orthorhombic Mo1 Sc3 in Pnma was studied in r2SCAN, where its distance to the convex hull equals 122 meV atom⁻¹, its energy of cohesion equals 4.31 eV/atom, its N(E_F) equals 0.68 per eV per atom, its bare electronic specific heat coefficient γ equals 6.36 mJ/(mol K²) and its theoretical density equals 4.33 g/cm3.

La3Au2Ga4 in C2/m was studied in r2SCAN, where its distance to the convex hull equals 39 meV atom⁻¹, its energy of cohesion equals 4.17 eV/atom, its N(E_F) equals 0.50 per eV per atom, its bare electronic specific heat coefficient γ equals 10.53 mJ/(mol K²), its theoretical density equals 8.55 g/cm3 and its E_form (SOC) equals -0.854 eV/atom.

Within r2SCAN, tetragonal Al1 Fe1 Si1 in I4mm is found to have a distance to the convex hull of 39 meV atom⁻¹, an energy of cohesion of 4.54 eV/atom, a N(E_F) of 0.18 per eV per atom, a bare electronic specific heat coefficient γ of 1.29 mJ/(mol K²) and a theoretical density of 5.08 g/cm3.

CaSn in Cmcm was studied in r2SCAN, where its distance to the convex hull equals 0.0 meV atom⁻¹, its energy of cohesion equals 3.42 eV/atom, its N(E_F) equals 0.41 per eV per atom, its bare electronic specific heat coefficient γ equals 1.92 mJ/(mol K²), its theoretical density equals 4.35 g/cm3 and its E_form (SOC) equals -0.751 eV/atom. Experiment gives it a formation enthalpy of -38 kcal/mol (298 K).